- GaScInN3 in P2/m: PBEsol arithmetic mean of the Voigt and Reuss shear moduli 99.29 GPa, Young's modulus E in the Hill approximation 246.2 GPa, polycrystalline Poisson's ratio ν (Hill average) 0.240, longitudinal sound speed in the polycrystalline material 6.558 km s⁻¹, polycrystalline shear wave velocity 3.837 km s⁻¹, Debye temperature from elastic constants 567.1 K
- InSiP in R3m: PET-MAD-S 1.6 (machine-learned potential) arithmetic mean of the Voigt and Reuss shear moduli 37.12 GPa, Young's modulus E in the Hill approximation 94.70 GPa, elastic constant C11 120.2 GPa, elastic constant C12 48.74 GPa, elastic constant C13 35.69 GPa, elastic constant C33 153.2 GPa
- NaLiZnGeSe4 in Pc: r²SCAN arithmetic mean of the Voigt and Reuss shear moduli 12.33 GPa, Young's modulus E in the Hill approximation 33.00 GPa, maximum phonon frequency at Γ (simulation cell) 330.5 1/cm, polycrystalline Poisson's ratio ν (Hill average) 0.339, longitudinal sound speed in the polycrystalline material 3.585 km s⁻¹, polycrystalline shear wave velocity 1.771 km s⁻¹
- beta-TeO3, external pressure of 6 GPa: PBEsol arithmetic mean of the Voigt and Reuss shear moduli 108.2 GPa, Young's modulus E in the Hill approximation 254.5 GPa, elastic constant C11 239.0 GPa, elastic constant C12 9.54 GPa, elastic constant C13 110.2 GPa, elastic constant C33 303.7 GPa
- Ta2Ti2GeSi in P4mm: MACE-MPA-0 (machine-learned potential) arithmetic mean of the Voigt and Reuss shear moduli 92.39 GPa, Young's modulus E in the Hill approximation 236.9 GPa, elastic constant C11 258.7 GPa, elastic constant C12 172.6 GPa, elastic constant C13 106.6 GPa, elastic constant C33 341.4 GPa
- TaNb3Ti2C3 in P3m1: PET-MAD-S 1.6 (machine-learned potential) arithmetic mean of the Voigt and Reuss shear moduli 52.81 GPa, Young's modulus E in the Hill approximation 145.0 GPa, elastic constant C11 350.5 GPa, elastic constant C12 104.1 GPa, elastic constant C13 112.7 GPa, elastic constant C33 344.7 GPa
- cubic double perovskite Ba2ScTaO6: r²SCAN arithmetic mean of the Voigt and Reuss shear moduli 102.9 GPa, Young's modulus E in the Hill approximation 255.3 GPa, elastic constant C11 304.5 GPa, elastic constant C12 93.51 GPa, elastic constant C44 101.2 GPa
- ordered MgGeAs0.5P1.5 in C2: PET-OMAD-S (machine-learned potential) arithmetic mean of the Voigt and Reuss shear moduli 27.82 GPa, Young's modulus E in the Hill approximation 72.80 GPa, maximum phonon frequency at Γ (simulation cell) 371.9 1/cm, excess enthalpy over a mechanical mixture of I-42d MgGeP2 and I-42d MgGeAs2 1.295 meV/atom, polycrystalline Poisson's ratio ν (Hill average) 0.308, longitudinal sound speed in the polycrystalline material 5.492 km s⁻¹
- MnCoSi4 in P4/mmm: MACE-MPA-0 (machine-learned potential) arithmetic mean of the Voigt and Reuss shear moduli 89.79 GPa, Young's modulus E in the Hill approximation 228.9 GPa, elastic constant C11 238.5 GPa, elastic constant C12 111.4 GPa, elastic constant C13 127.9 GPa, elastic constant C33 338.8 GPa
- Y2GeSi2 in Immm: PET-MAD-S 1.6 (machine-learned potential) arithmetic mean of the Voigt and Reuss shear moduli 54.38 GPa, Young's modulus E in the Hill approximation 131.4 GPa, polycrystalline Poisson's ratio ν (Hill average) 0.208, longitudinal sound speed in the polycrystalline material 5.509 km s⁻¹, polycrystalline shear wave velocity 3.345 km s⁻¹, Debye temperature from elastic constants 399.1 K
- ZnGeWO6 in P-31c: PBEsol arithmetic mean of the Voigt and Reuss shear moduli 101.3 GPa, Young's modulus E in the Hill approximation 263.1 GPa, elastic constant C11 345.9 GPa, elastic constant C12 173.2 GPa, elastic constant C13 147.6 GPa, elastic constant C33 328.9 GPa
- ZrTi2MoN4 in R3m: PET-MAD-S 1.6 (machine-learned potential) arithmetic mean of the Voigt and Reuss shear moduli 113.3 GPa, Young's modulus E in the Hill approximation 294.5 GPa, elastic constant C11 369.8 GPa, elastic constant C12 133.5 GPa, elastic constant C13 213.9 GPa, elastic constant C33 355.3 GPa
- K2RbSc3Se6 in Cm: PET-MAD-S 1.6+D3(BJ) (machine-learned potential) arithmetic mean of the Voigt and Reuss shear moduli 28.31 GPa, Young's modulus E in the Hill approximation 69.63 GPa, polycrystalline Poisson's ratio ν (Hill average) 0.230, longitudinal sound speed in the polycrystalline material 4.453 km s⁻¹, polycrystalline shear wave velocity 2.637 km s⁻¹, Debye temperature from elastic constants 292.6 K
- Cd5HgTe6 in P3m1: Stillinger-Weber (force field) arithmetic mean of the Voigt and Reuss shear moduli 18.94 GPa, Young's modulus E in the Hill approximation 49.48 GPa, elastic constant C11 69.26 GPa, elastic constant C12 30.87 GPa, elastic constant C13 27.60 GPa, elastic constant C33 72.44 GPa
- Ga3BP3As in Amm2: PET-OMat-S (machine-learned potential) arithmetic mean of the Voigt and Reuss shear moduli 53.63 GPa, Young's modulus E in the Hill approximation 132.7 GPa, polycrystalline Poisson's ratio ν (Hill average) 0.237, empirically estimated Vickers hardness 8.098 GPa, longitudinal sound speed in the polycrystalline material 6.060 km s⁻¹, polycrystalline shear wave velocity 3.559 km s⁻¹
- V2Ru3Zn in P4/mmm: HSE12 arithmetic mean of the Voigt and Reuss shear moduli 137.0 GPa, Young's modulus E in the Hill approximation 348.2 GPa, elastic constant C11 458.7 GPa, elastic constant C12 196.6 GPa, elastic constant C13 153.2 GPa, elastic constant C33 376.1 GPa
- CoPd2In2 in P3m1: PET-OMat-S (machine-learned potential) arithmetic mean of the Voigt and Reuss shear moduli 23.96 GPa, Young's modulus E in the Hill approximation 66.57 GPa, elastic constant C11 137.8 GPa, elastic constant C12 101.1 GPa, elastic constant C13 65.60 GPa, elastic constant C33 161.0 GPa
- Fe2Pd5 in C2/c: MACE-MPA-0 (machine-learned potential) arithmetic mean of the Voigt and Reuss shear moduli 51.12 GPa, Young's modulus E in the Hill approximation 138.4 GPa, polycrystalline Poisson's ratio ν (Hill average) 0.353, longitudinal sound speed in the polycrystalline material 4.665 km s⁻¹, polycrystalline shear wave velocity 2.221 km s⁻¹, Debye temperature from elastic constants 303.4 K
- RhCu2Ga in P4/mmm: PET-MAD-S 1.6 (machine-learned potential) arithmetic mean of the Voigt and Reuss shear moduli 71.61 GPa, Young's modulus E in the Hill approximation 186.8 GPa, elastic constant C11 220.6 GPa, elastic constant C12 156.6 GPa, elastic constant C13 114.2 GPa, elastic constant C33 223.2 GPa
- CoIr3Ge4 in Pm: PET-OMat-S (machine-learned potential) arithmetic mean of the Voigt and Reuss shear moduli 67.84 GPa, Young's modulus E in the Hill approximation 179.1 GPa, maximum phonon frequency at Γ (simulation cell) 265.1 1/cm, excess enthalpy over a mechanical mixture of Pnma CoGe and Pnma IrGe 6.368 meV/atom, polycrystalline Poisson's ratio ν (Hill average) 0.320, longitudinal sound speed in the polycrystalline material 4.537 km s⁻¹
- fcc Rn, relaxed from fcc: LDA arithmetic mean of the Voigt and Reuss shear moduli 3.28 GPa, Young's modulus E in the Hill approximation 8.45 GPa, elastic constant C11 9.31 GPa, elastic constant C12 5.37 GPa, elastic constant C44 4.61 GPa
- P2Se3 in P21/m: PET-OMAD-S (machine-learned potential) arithmetic mean of the Voigt and Reuss shear moduli 14.62 GPa, Young's modulus E in the Hill approximation 34.80 GPa, polycrystalline Poisson's ratio ν (Hill average) 0.190, longitudinal sound speed in the polycrystalline material 2.865 km s⁻¹, polycrystalline shear wave velocity 1.772 km s⁻¹, Debye temperature from elastic constants 209.8 K
- ScWN3 in P21/m: PET-OMAD-S (machine-learned potential) arithmetic mean of the Voigt and Reuss shear moduli 52.63 GPa, Young's modulus E in the Hill approximation 133.0 GPa, polycrystalline Poisson's ratio ν (Hill average) 0.264, longitudinal sound speed in the polycrystalline material 4.940 km s⁻¹, polycrystalline shear wave velocity 2.798 km s⁻¹, Debye temperature from elastic constants 390.2 K
- Zn2HgSe2Te in Cm: PET-MAD-S 1.6 (machine-learned potential) arithmetic mean of the Voigt and Reuss shear moduli 21.98 GPa, Young's modulus E in the Hill approximation 57.64 GPa, polycrystalline Poisson's ratio ν (Hill average) 0.311, longitudinal sound speed in the polycrystalline material 3.542 km s⁻¹, polycrystalline shear wave velocity 1.854 km s⁻¹, Debye temperature from elastic constants 206.6 K